With MACE-MPA-0 (machine-learned potential), we obtain for Cr2MnSiSe6 (R3) (-1% biaxial strain in the (0001) plane) an E(ε) − E(0) of 1.580 meV/atom and a mean biaxial stress (tension positive) of -1.258 GPa.